| Compound | Space group | Theory | Spin polarization of the current (negative for minority spin) [%] | Minimum directional plasma frequency [eV] | Plasma frequency maximized over polarization directions [eV] | ρ0λ [10⁻¹⁶ Ω m²] | ρλ along the best axis [10⁻¹⁶ Ω m²] | Resistivity times electron mean free path along the axis where the product is largest [10⁻¹⁶ Ω m²] |
|---|---|---|---|---|---|---|---|---|
| ZnCd₂Au | Fm3̄m | r2SCAN meta-GGA | 0.00 | 8.91 | 8.91 | 9.7 | 9.7 | 9.7 |